We ran HSE on K2VO3 (Cmce) and found that its theoretical E_gap is 2.8 eV.

When the GaN–a-Si0.6Ti0.4O1.22N0.52 interface is calculated with r²SCAN with hybrid band edges (remark: a learned potential made the glass; this method failed a lab check: barrier for electrons), the ΔE_c (Si0.6Ti0.4O1.22N0.52 relative to GaN) is 1.453 eV.

When monoclinic AsSBr (P2_1/c) (at 600 K) is calculated with r²SCAN+rVV10, the κ_L along b is 0.72 W/m-K.

We ran r²SCAN on tetragonal Fe5Ga2Si (P4/mmm) and found that its E_f is 0.0 eV per atom.

When a defect pair of tungsten replacing hafnium and a vacancy on the hafnium sublattice in monoclinic HfO2 (P2_1/c) is calculated with r²SCAN (remark: the host may rearrange around W_Hf–v_Hf(+1); W_Hf–v_Hf can rearrange into a lower defect), the (+/2-) defect level above the top of the valence band is 0.74 eV.

We ran r²SCAN on orthorhombic NiAl3 (Cmcm) and found that its EFG V_zz (Ni) is -2.58 ×10²¹ V/m², its η_Q(Ni) is 0.40, its Ni quadrupolar coupling magnitude is 10.1 MHz and its maximum nickel nuclear quadrupole resonance (NQR) frequency is 5.19 MHz.

We ran r²SCAN on cubic Sr6NbO8 (Fm-3m) and found that its maximum local magnetic moment is 0.42 Bohr magnetons, its saturation magnetization is 0.00 T and its E(lowest non-FM order) − E(FM) is -10 meV per magnetic atom.

We ran r²SCAN+rVV10 with HSE06 band edges on V on Cd's site in HgCd2SeS2 (Cmc21) (remark: further charges may be stable) and found that its number of unpaired electrons (q = +3) is 0.00, its number of unpaired electrons (q = +2) is 1 and its number of unpaired electrons (q = +1) is 2.

We ran r²SCAN on rhombohedral In5Ga2P5As2 (R3m) and found that its V/N is 25 Å³ per atom.

We ran r²SCAN on the P 2p core level of wurtzite-derived Mg2PN3 (reference: CoP, in space group 62) and found that its binding energy below the valence band edge is 131.24 eV, its BE shift is 1.74 eV, its initial-state contribution to the core-level shift is -0.26 eV and its relaxation contribution to the binding energy shift is 1.99 eV.

When Tl2PbNiF6 (Pmmn) is calculated with r²SCAN+U, the m_e* along a is 0.62 m₀, the m_e* along b is 0.68 m₀ and the effective electron mass in the c direction is 2.4 m₀.

When Gd on Ca's site in CaSc2O4 (Cmcm) is calculated with HSE (remark: further charges may be stable; 4f levels left out), the (+/0) defect level above the top of the valence band is 4.46 eV and the (+/0) defect level below the bottom of the conduction band is 0.03 eV.

We ran r²SCAN+rVV10 and r²SCAN on HfTeSe4 (C2/m) and found that its electron polaron coupling constant α is 0.563, its electron polaron binding energy is 12 meV, its electron polaron effective mass is 0.17 m₀, its hole Fröhlich coupling constant is 0.652, its E_bind of the hole polaron is 13 meV and its polaron-renormalized hole effective mass is 0.22 m₀.

When tetragonal Co4ZnAl5 (P4/mmm) is calculated with r²SCAN, the largest on-site spin moment (sphere-integrated) is 0.83 Bohr magnetons.

When monoclinic BiHgO2Br (P2_1/m) is calculated with r²SCAN+rVV10 shifted to the HSE06 gap, the photon energy at which the direct absorption coefficient reaches 1 μm⁻¹ is 3.11 eV, the theoretical excess of the optical onset over the energy gap is 0.47 eV, the photon energy at which the direct absorption coefficient reaches 10 μm⁻¹ is 3.25 eV, the optical absorption coefficient for vertical transitions at a wavelength of 589 nm is 0.00 per μm and the ideal solar cell efficiency η (thickness L = 0.5 μm, direct absorption) is 2.8 %.

When tetragonal TaNb5Co4Cu2 (I4/mmm) is calculated with MACE-MPA-0 (machine-learned potential), the V/N is 15 Å³ per atom.